Simulation summary

According to DFT-r2SCAN, Ba3Sr3Zn2CdGe3 in No. 44 has a calculated density of 5.005 g cm⁻³, an average nearest-neighbor distance of 3.423 angstrom, an a-axis length of 5.623 angstrom, a lattice constant b of 16.88 angstrom, a lattice parameter c of 7.942 angstrom and an average Ge-site bond length (8 nearest neighbors) of 3.443 angstrom.

According to DFT-r2SCAN, Ca70Ti30 glass (remark: a learned potential made the glass; the alloy has partly unmixed) has a mass density (ρ) of 1.98 g cm⁻³.

According to r²SCAN+D4, lithium lutetium copper telluride (Li2LuCu2Te4) in No. 166 has a calculated density of 6.40 g cm⁻³, a ΔE vs. competing phases of 33 meV atom⁻¹ and a density of states at the Fermi level of 0.37 per eV per atom.

According to DFT-r2SCAN, MnCr3Co intermetallic in No. 107 (remark: doubtful) has a calculated density of 6.981 g cm⁻³, an average nearest-neighbor distance of 2.543 angstrom, an a-axis length of 2.957 angstrom, a lattice parameter c of 14.69 angstrom and an average Cr-site bond length (8 nearest neighbors) of 2.551 angstrom.